First-principles data

| crystal | symmetry | system | functional | remark | result | measured |
|---|---|---|---|---|---|---|
| Ge1 Mg2 Sc1 | #123 | - | hybrid DFT (HSE06) | - | volume per atom 19.4 Å³ per atom | - |
| Nb1 Pt5 Zn4 | #123 | - | DFT (r2SCAN) | - | heat of formation -0.65 eV atom⁻¹ | - |
| C2 Cs1 Cu1 | #131 | - | DFT (r2SCAN) | doubtful: two programs disagree under PBEsol | lowest optical-branch frequency at the BZ center (negative for an imaginary mode) 29.25 cm^-1 | - |
| C1 Mn1 O7 S1 | #11 | - | r2SCAN+U+rVV10 | - | formation energy relative to the convex hull 111 meV/atom; calculated density 2.97 g/cm3 | - |
| MnWO4 | P2/c | - | DFT (r2SCAN) | - | single-crystal elastic constant C33 277 GPa; single-crystal elastic constant C44 66.1 GPa; single-crystal elastic constant C66 37.1 GPa | - |
| Fe2 Ni6 W1 | #12 | - | DFT (r2SCAN) | - | magnetic moment per atom 0.80 Bohr magnetons per atom | - |
| Ba2ZrTaO6 | P4/mmm | - | DFT (PBEsol) | - | single-crystal elastic constant C33 349.6 GPa; single-crystal elastic constant C44 74.99 GPa; Poisson's ratio (Hill) 0.277; aggregate compressional wave velocity V_P 6.290 km s⁻¹; aggregate shear-wave velocity V_S 3.495 km s⁻¹; elastic-constant Debye temperature T_D 480.3 K | - |
| alpha-ruthenium tetraphosphide | #14 | - | DFT (r2SCAN) | - | shear modulus 115 GPa; E 277 GPa; Poisson's ratio 0.21; calculated density 4.82 g/cm3; bulk modulus (K) 157 GPa; A^U 0.36 | density = 4.86 g/cm³ (r (CdP4 type), 298 K, X-ray density) |
| B1 La1 O5 Si1 | #144 | beryllium incorporated on the boron sublattice (Be_B), at the allowed chemical potentials that minimize its formation energy | r2SCAN with HSE06 band edges | - | formation energy ΔE_f with the Fermi level at the center of the bandgap -1.00 eV | - |
| Cu1 Eu1 S3 Sc1 | #63 | - | r2SCAN shifted to the HSE06 gap | - | index of refraction for a-polarized light (589 nm) 2.46; refractive index for 589 nm light polarised parallel to the b-axis 2.82; n_c(589 nm) 2.75 | - |
| S2 Sc4 Se1 Si1 | #10 | - | DFT (r2SCAN) | - | EFG tensor eigenvalue V_zz for Si 0.50 ×10²¹ V/m²; EFG asymmetry (Si) 0.48; EFG tensor eigenvalue V_zz for Se 1.83 ×10²¹ V/m²; EFG asymmetry (Se) 0.39 | - |
| Ga1 Mo1 Ni1 | #107 | lattice fixed to that of TaNiGa | DFT (r2SCAN) | without LO-TO splitting | top zone-centre optical mode 220 cm^-1 | - |
| Ba4BiAsCl2 | P2/m | - | r2SCAN + SOC | - | energy separation of the spin-split valence bands 0.00 meV; spin-splitting coefficient α_VB 0.00 eV Å; CB spin splitting 0.00 meV; spin-splitting coefficient α_CB 0.00 eV Å | - |
| Al10 B12 Ba8 O41 | #2 | fluorine incorporated on the oxygen sublattice (F_O), most favourable growth environment for this defect, position 2i, (x, y, z) = (0.06, 0.29, 0.87) | r2SCAN with HSE06 band edges | - | defect formation energy of the +1 charge state for E_F at the valence band edge -2.63 eV; defect formation energy of the 0 charge state for E_F at the valence band edge 2.73 eV; defect formation energy of the -1 charge state for E_F at the valence band edge 6.75 eV | - |
| BeSe (beryllium selenide) | #136 | - | DFT (r2SCAN) | - | distance between the nearest beryllium and selenium atoms 2.21 Å | - |
| In4 S4 Si1 | #9 | - | r2SCAN and r2SCAN+rVV10 | signs depend on the cell's orientation | r11^ion -7.50 pm/V; r31^ion -6.96 pm/V; r33^ion -5.30 pm/V; r21^ion -3.88 pm/V; r53^ion -2.87 pm/V; r42^ion -1.86 pm/V | - |